AgGdGe in P-62m / revPBE+D3 (remark: in its own antiferromagnetic order) / net moment 0.00 μB per formula unit